compound & symmetry & functional & remark & total magnetic moment per formula unit [μB] \\
\hline
half-Heusler NbIrGe & F$\bar{4}$3m, no. 216 & DFT-HSE06 & - & 0.00 \\
SrTi2SnO6 & R32 & DFT-r2SCAN & - & 0.00 \\
Pr4AsS3 & Pm-3m & r2SCAN+rVV10 & 4f moments left out & 0.00 \\
Co$_{2}$Al$_{2}$SnSi & Imma, no. 74 & DFT-r2SCAN & another spin order may be lower & 1.12 \\
Co$_{3}$C$_{2}$ & Immm, no. 71 & DFT-r2SCAN & - & 0.00 \\
SiAsH & R3m, no. 160 & HSE06+D3 & - & 0.00 \\
Ca$_{7}$Ag$_{16}$SnTe$_{16}$ & P$\bar{3}$m1, no. 164 & HSEsol & - & 0.00 \\
Ag$_{4}$Co & I4/m, no. 87 & PBEsol+SOC & another spin order may be lower & 1.67 \\